Calculated properties

* BaAl4Se7 (Pc): DFT-PBEsol unit cell volume (Z = 2) 620.9 Å³
* Br$_8$CdNa$_6$ (Fm$\bar{3}$m): r2SCAN+D3(BJ) unit cell volume (Z = 4) 1615 Å³
* AsSc$_2$Te (R3m): SevenNet-0 (machine-learned potential) volume of the conventional unit cell (hexagonal axes, Z = 3) 279.5 Å³
* O$_8$ScTa$_2$Y (C2): DFT (LDA) volume of the conventional unit cell (24 atoms) 268.6 Å³, volume per atom 11.19 Å³
* sodium tetrachloropalladate(II) (Cmmm): r2SCAN+rVV10 volume of the conventional unit cell 322.8 Å³, number of formula units Z 2, volume per atom 23.06 Å³
* Sr2CP2ClBr (Cm): DFT (LDA) cell volume V (14 atoms) 366.0 Å³
* Hg2STe (P-4m2): PBE+D3 unit cell volume (4 atoms) 121.1 Å³
* C$_3$H$_5$F$_5$N$_2$Ti (P$\bar{1}$): r2SCAN+rVV10 unit cell volume (64 atoms) 650.2 Å³, volume per atom 10.16 Å³
* AgHS (Ama2): DFT (r2SCAN) conventional cell volume (Z = 4) 214.0 Å³
* TlAg2GaF6 (R-3): DFT (r2SCAN) unit cell volume (hexagonal axes, Z = 3) 463.8 Å³
* O$_{16}$Pb$_2$Zr$_7$ (R$\bar{3}$): DFT-PBEsol unit-cell volume (hexagonal axes, Z = 3) 955.1 Å³
* CaZn(CO3)2 (R-3): DFT (r2SCAN) volume of the conventional unit cell (hexagonal axes, Z = 3) 321.3 Å³